DFT results

crystal, symmetry, functional, result
anti-ThCr2Si2-type Ce2BiO2, I4/mmm, r2SCAN, "6p orbital population per Bi atom (occupied states) 3.6; bismuth 6p band centre (filled states only, Fermi level at zero) -1.76 eV; 2p orbital population per O atom (occupied states) 4.7; oxygen 2p band centre (filled states only, Fermi level at zero) -4.83 eV"
Ba2ZnRuO6, Fm-3m, r2SCAN, "2p orbital population per O atom (occupied states) 5.1; oxygen 2p band centre (filled states only, Fermi level at zero) -2.68 eV"
RbCuCdO2, P2/c, r2SCAN, 2p orbital population per O atom (occupied states) 5.2; band center ε_2p − E_VBM of occupied O states -2.73 eV
BaSi6N8, Imm2, r2SCAN, 5p orbital population per Ba atom (occupied states) 6.0; band center ε_5p − E_VBM of occupied Ba states -11.57 eV; 3p orbital population per Si atom (occupied states) 1.3; band center ε_3p − E_VBM of occupied Si states -4.83 eV; 2p orbital population per N atom (occupied states) 4.6; band center ε_2p − E_VBM of occupied N states -3.68 eV
ScFe2Ga2C, P4/mmm, r2SCAN, "3d orbital population per Sc atom (occupied states) 1.9; scandium 3d band centre (filled states only, Fermi level at zero) -2.05 eV; 3d orbital population per Fe atom (occupied states) 6.7; iron 3d band centre (filled states only, Fermi level at zero) -2.93 eV; 4s orbital population per Ga atom (occupied states) 1.1; gallium 4s band centre (filled states only, Fermi level at zero) -7.65 eV"
Ga2Al, P4/mmm, r2SCAN, "4s orbital population per Ga atom (occupied states) 1.2; gallium 4s band centre (filled states only, Fermi level at zero) -5.77 eV; 4p orbital population per Ga atom (occupied states) 1.9; gallium 4p band centre (filled states only, Fermi level at zero) -3.96 eV; 3p orbital population per Al atom (occupied states) 1.9; aluminum 3p band centre (filled states only, Fermi level at zero) -5.23 eV"
SrZnIn2, Cmcm, r2SCAN, "3d orbital population per Zn atom (occupied states) 10; zinc 3d band centre (filled states only, Fermi level at zero) -7.71 eV; 5s orbital population per In atom (occupied states) 1.5; indium 5s band centre (filled states only, Fermi level at zero) -5.42 eV; 5p orbital population per In atom (occupied states) 2.7; indium 5p band centre (filled states only, Fermi level at zero) -2.58 eV"
Fr2CuVS4, Fddd, r2SCAN+rVV10, 3d orbital population per Cu atom (occupied states) 9.6; band center ε_3d − E_VBM of occupied Cu states -2.29 eV; 3d orbital population per V atom (occupied states) 3.8; band center ε_3d − E_VBM of occupied V states -2.81 eV; 3p orbital population per S atom (occupied states) 4.8; band center ε_3p − E_VBM of occupied S states -2.62 eV
Ba2AuIn, P2_1/m, r2SCAN, "5p orbital population per Ba atom (occupied states) 6.0; barium 5p band centre (filled states only, Fermi level at zero) -14.39 eV; 5d orbital population per Au atom (occupied states) 9.8; gold 5d band centre (filled states only, Fermi level at zero) -4.56 eV; 5s orbital population per In atom (occupied states) 1.6; indium 5s band centre (filled states only, Fermi level at zero) -5.27 eV"
Nb4SnSiC2, P-6m2, r2SCAN, "3p orbital population per Si atom (occupied states) 2.7; silicon 3p band centre (filled states only, Fermi level at zero) -3.14 eV; 2p orbital population per C atom (occupied states) 3.1; carbon 2p band centre (filled states only, Fermi level at zero) -4.64 eV"
Cs5H3I2, C2/m, r2SCAN+rVV10, 5p orbital population per Cs atom (occupied states) 6.0; band center ε_5p − E_VBM of occupied Cs states -8.36 eV; 1s orbital population per H atom (occupied states) 1.6; band center ε_1s − E_VBM of occupied H states -0.36 eV; 5p orbital population per I atom (occupied states) 5.7; band center ε_5p − E_VBM of occupied I states -2.10 eV
zincblende BeSe, -, r2SCAN, 4p orbital population per Se atom (occupied states) 4.3; band center ε_4p − E_VBM of occupied Se states -2.78 eV
Mn6AlGe, Pm-3, r2SCAN, "3d orbital population per Mn atom (occupied states) 5.7; manganese 3d band centre (filled states only, Fermi level at zero) -2.83 eV; 3p orbital population per Al atom (occupied states) 2.9; aluminum 3p band centre (filled states only, Fermi level at zero) -3.11 eV; 4s orbital population per Ge atom (occupied states) 1.5; germanium 4s band centre (filled states only, Fermi level at zero) -9.51 eV"
PaSc2Fe2, Immm, r2SCAN, "6d orbital population per Pa atom (occupied states) 3.8; protactinium 6d band centre (filled states only, Fermi level at zero) -2.40 eV; 5f orbital population per Pa atom (occupied states) 1.8; protactinium 5f band centre (filled states only, Fermi level at zero) -1.36 eV; 3d orbital population per Sc atom (occupied states) 1.7; scandium 3d band centre (filled states only, Fermi level at zero) -1.68 eV"
AgAlTe2, I-42d, r2SCAN+rVV10, 4d orbital population per Ag atom (occupied states) 9.9; band center ε_4d − E_VBM of occupied Ag states -3.70 eV; 3p orbital population per Al atom (occupied states) 1.8; 5s orbital population per Te atom (occupied states) 1.7; band center ε_5s − E_VBM of occupied Te states -11.30 eV; 5p orbital population per Te atom (occupied states) 4.5
VPt6Sb, P4/mmm, r2SCAN, "3d orbital population per V atom (occupied states) 3.7; vanadium 3d band centre (filled states only, Fermi level at zero) -2.26 eV; 5d orbital population per Pt atom (occupied states) 9.0; platinum 5d band centre (filled states only, Fermi level at zero) -3.73 eV; 5s orbital population per Sb atom (occupied states) 1.7; antimony 5s band centre (filled states only, Fermi level at zero) -10.51 eV"
Sc3Zr2Ag3, Immm, r2SCAN, "3d orbital population per Sc atom (occupied states) 1.8; scandium 3d band centre (filled states only, Fermi level at zero) -1.58 eV; 4d orbital population per Zr atom (occupied states) 3.2; zirconium 4d band centre (filled states only, Fermi level at zero) -1.41 eV; 4d orbital population per Ag atom (occupied states) 9.7; silver 4d band centre (filled states only, Fermi level at zero) -5.35 eV"
LiLaCl4, I4_1/a, r2SCAN+rVV10, 5d orbital population per La atom (occupied states) 1.5; 4f orbital population per La atom (occupied states) 0.2; band center ε_4f − E_VBM of occupied La states -1.10 eV; 3p orbital population per Cl atom (occupied states) 5.5; band center ε_3p − E_VBM of occupied Cl states -1.31 eV
La2Rh4PdGe3, P-4m2, r2SCAN, "5d orbital population per La atom (occupied states) 2.0; lanthanum 5d band centre (filled states only, Fermi level at zero) -2.71 eV; 4f orbital population per La atom (occupied states) 0.2; lanthanum 4f band centre (filled states only, Fermi level at zero) -1.90 eV; 4d orbital population per Rh atom (occupied states) 8.4; rhodium 4d band centre (filled states only, Fermi level at zero) -2.64 eV"
Mn2Ga2S5, P-3m1, r2SCAN+rVV10, 3d orbital population per Mn atom (occupied states) 5.3; band center ε_3d − E_VBM of occupied Mn states -2.83 eV; 4s orbital population per Ga atom (occupied states) 1.0; band center ε_4s − E_VBM of occupied Ga states -9.07 eV; 4p orbital population per Ga atom (occupied states) 1.7; 3p orbital population per S atom (occupied states) 4.8
MgRuPtAl, F-43m, r2SCAN, "4d orbital population per Ru atom (occupied states) 7.8; ruthenium 4d band centre (filled states only, Fermi level at zero) -1.74 eV; 5d orbital population per Pt atom (occupied states) 9.1; platinum 5d band centre (filled states only, Fermi level at zero) -3.78 eV; 3p orbital population per Al atom (occupied states) 2.4; aluminum 3p band centre (filled states only, Fermi level at zero) -3.68 eV"
La6AgAu3, P2_1/m, r2SCAN, "5d orbital population per Au atom (occupied states) 9.5; gold 5d band centre (filled states only, Fermi level at zero) -5.02 eV"
PuPt2GeH, Cmcm, r2SCAN, "4s orbital population per Ge atom (occupied states) 1.3; germanium 4s band centre (filled states only, Fermi level at zero) -9.64 eV; 4p orbital population per Ge atom (occupied states) 2.8; germanium 4p band centre (filled states only, Fermi level at zero) -4.25 eV; 1s orbital population per H atom (occupied states) 1.0; hydrogen 1s band centre (filled states only, Fermi level at zero) -7.19 eV"
YInTe2, R3m, r2SCAN+rVV10, 4d orbital population per Y atom (occupied states) 1.9; 5s orbital population per In atom (occupied states) 1.9; band center ε_5s − E_VBM of occupied In states -4.26 eV; 5p orbital population per In atom (occupied states) 1.1; 5s orbital population per Te atom (occupied states) 1.7; band center ε_5s − E_VBM of occupied Te states -11.63 eV
Sc8AsP3Te3, R-3m, r2SCAN, "3p orbital population per P atom (occupied states) 4.1; phosphorus 3p band centre (filled states only, Fermi level at zero) -3.53 eV; 5s orbital population per Te atom (occupied states) 1.7; tellurium 5s band centre (filled states only, Fermi level at zero) -12.33 eV; 5p orbital population per Te atom (occupied states) 4.7; tellurium 5p band centre (filled states only, Fermi level at zero) -3.93 eV"
Cs2Bi2US6, C2/m, r2SCAN+rVV10, 5f orbital population per U atom (occupied states) 2.9; band center ε_5f − E_VBM of occupied U states -0.70 eV; 3p orbital population per S atom (occupied states) 4.7; band center ε_3p − E_VBM of occupied S states -2.71 eV
Ti2MoIn, P4/mmm, r2SCAN, "5p orbital population per In atom (occupied states) 2.5; indium 5p band centre (filled states only, Fermi level at zero) -2.68 eV"
CaZr(AsO4)2, C2/m, r2SCAN, 2p orbital population per O atom (occupied states) 5.0; band center ε_2p − E_VBM of occupied O states -2.53 eV
SrCaCdBr6, P-31c, r2SCAN+rVV10, 4d orbital population per Cd atom (occupied states) 10; band center ε_4d − E_VBM of occupied Cd states -6.87 eV; 4p orbital population per Br atom (occupied states) 5.7; band center ε_4p − E_VBM of occupied Br states -1.14 eV
CuNi2Fe3(PO4)6, R3, r2SCAN+U, "3d orbital population per Cu atom (occupied states) 8.9; copper 3d band centre (filled states only, Fermi level at zero) -4.92 eV; 3d orbital population per Ni atom (occupied states) 8.1; nickel 3d band centre (filled states only, Fermi level at zero) -2.82 eV; 3d orbital population per Fe atom (occupied states) 5.6; iron 3d band centre (filled states only, Fermi level at zero) -5.78 eV"
La4FeOS6, P6_3mc, r2SCAN, 2p orbital population per O atom (occupied states) 4.7; band center ε_2p − E_VBM of occupied O states -3.93 eV; 3p orbital population per S atom (occupied states) 4.7; band center ε_3p − E_VBM of occupied S states -2.55 eV
C12H24Cl2CuMn2N4O8, P-1, r2SCAN+rVV10, 2p orbital population per N atom (occupied states) 4.0; band center ε_2p − E_VBM of occupied N states -6.88 eV; 1s orbital population per H atom (occupied states) 0.6; band center ε_1s − E_VBM of occupied H states -6.89 eV; 3d orbital population per Cu atom (occupied states) 9.3; band center ε_3d − E_VBM of occupied Cu states -3.08 eV